DFT results

crystal  symmetry  case  theory  remark  result
TlPbTa3O7(TeO3)F2  Cmc21  -  HSE06  -  calculated least direct gap 5.06 eV
orthorhombic rubidium tetrathiophosphate  Pnma  -  r²SCAN+rVV10  -  elastic constant (C44) 8.9 GPa; elastic constant (C55) 10.0 GPa; elastic constant (C66) 10.6 GPa
B2 AgSc  Pm-3m  -  r²SCAN  -  states at the Fermi level per eV per atom of its element (Sc 3d) 0.89; states at the Fermi level per eV per atom of its element (Ag 4d) 0.063
trirutile zinc tantalate  -  +1.5% [001] uniaxial strain  r²SCAN  -  lowest optical phonon at the zone centre (negative if imaginary) 27.79 cm⁻¹; mean electronic relative permittivity 5.118; long-wavelength refractive index (mean over directions) 2.262; birefringence (extraordinary less ordinary index) 0.086
ZrCo2P2  P-3m1  -  LDA  -  density of states within about 0.2 eV of the Fermi level 0.821 states/eV per atom
monoclinic InPt<sub>2</sub>Pd<sub>4</sub>  C2/m  -  r²SCAN  -  mean Bader charge (Pd) -0.11 e; mean Bader charge (Pt) -0.24 e; mean Bader charge (In) 0.92 e
orthorhombic Sn<sub>2</sub>Pb<sub>2</sub>MgTe<sub>5</sub>  Imm2  -  r²SCAN  without LO-TO splitting  top optical phonon 180 cm⁻¹
Heusler AlVMn<sub>2</sub>  -  -  PBE0  -  volume 15.1 Å³ per atom
monoclinic Cu<sub>2</sub>(SeO<sub>3</sub>)<sub>2</sub>·H<sub>2</sub>O  P2<sub>1</sub>/c  -  r²SCAN  -  electron mass (at 9° from the normal to the ab plane) 4.8 m_e; electron mass (at 9° from a) 10 m_e; electron mass (along b) 17 m_e
tetragonal Au<sub>2</sub>SrF<sub>8</sub>  I422  -  r²SCAN  -  nearest neighbours (Au–F) 1.93 Å; nearest neighbours (Sr–F) 2.52 Å
trigonal diyttrium carbide  P-3m1  -  r²SCAN+rVV10  -  net moment 0.00 μB per atom
monoclinic CaP<sub>4</sub>  P2<sub>1</sub>/c  (10-2) facet, outermost layer P, subsurface P and Ca  r²SCAN  -  work function 4.05 eV